At the r²SCAN level, Lu₂Ir₆B (P4/mmm) shows a density of 18.55 g/cm³, a cohesive energy of 7.08 eV/atom and a states at Fermi level of 0.54 per eV per atom. At the optB86b-vdW level, PbBi₂Po₂S₂ (R-3m) shows a density of 8.49 g/cm³ and an energy above competing phases of -2 meV/atom. At the r²SCAN level, Sc2TiZnN (P4/mmm) shows a density of 4.60 g/cm³, an energy above competing phases of 33 meV/atom, a cohesive energy of 4.83 eV/atom and a states at Fermi level of 0.43 per eV per atom. At the r2SCAN+rVV10 level, ordered LiI₀.₅Br₀.₅ (Pmc2₁) shows a density of 3.24 g/cm³, an energy above competing phases of 14 meV/atom and a cohesive energy of 3.08 eV/atom.